Simulation summary

formula; symmetry; theory; remark; result
ordered W0.5Mo0.5Ru; No. 47; DFT (r2SCAN); -; unit cell volume (4 atoms) 58.62 Å³
Sn2SeS3; P1; DFT (LDA); -; "unit-cell volume 156.4 Å³; number of formula units Z 1"
NiCoRu2Ge4; No. 8; DFT (r2SCAN); -; "unit cell volume 225.8 Å³; number of atoms in the cell 16; volume per atom 14.11 Å³"
Si5GeC2; No. 111; DFT (PBEsol); -; "cell volume 117.8 Å³; number of formula units Z 1; volume per atom 14.73 Å³"
NiO2H2; No. 8; r²SCAN+rVV10; -; cell volume V (Z = 4) 146.4 Å³
CsSO3F; No. 14; DFT (r2SCAN); -; "cell volume 449.0 Å³; number of formula units Z 4; volume per atom 18.71 Å³"
Be2ZrH; No. 187; DFT (r2SCAN); -; unit cell volume (4 atoms) 41.00 Å³
AlCuBr4; No. 82; hybrid DFT (HSE06); -; "conventional cell volume 384.1 Å³; number of formula units Z 2"
AlB2-type TaB2; No. 191; vdW-DF3-opt2; -; "volume of the conventional unit cell 27.42 Å³; number of atoms in the cell 3; volume per atom 9.140 Å³"
ordered K1.5Na0.5UTe3; No. 12; r²SCAN+rVV10; -; unit cell volume (24 atoms) 862.8 Å³
Sr2ZrTiO6; P4/mmm; DFT (r2SCAN); -; "unit-cell volume 131.9 Å³; number of formula units Z 1"
NiMn2Fe; No. 123; SevenNet-l3i5 (machine-learned potential); "not the ground state; doubtful: it relaxed to a cell whose proportions differ from the given one's by over 8%"; "unit-cell volume (Z = 1) 43.23 Å³; volume per atom 10.81 Å³"